According to rev-vdW-DF2, CeSnO4 (P4/mmm) (-3% biaxial strain in the (001) plane) (remark: without LO-TO splitting) has a highest-frequency Γ mode without LO–TO splitting of 579 cm-1.

According to r2SCAN+rVV10, CeAgBr6 (P-1, no. 2) has a formation energy from the elements of -1.2 eV/atom.

According to r²SCAN, PbB4O7 (Pmn2_1, no. 31) has a formation energy from the elements of -2.4 eV/atom. Experimentally, it has a formation enthalpy of -2858 kJ/mol (298 K).

According to r²SCAN, Zr2Ta3Si4 (P21/c) has an average atomic basin volume of zirconium from Bader analysis of 14.3 Å³, an average atomic basin volume of tantalum from Bader analysis of 15.4 Å³ and an average atomic basin volume of silicon from Bader analysis of 18.4 Å³.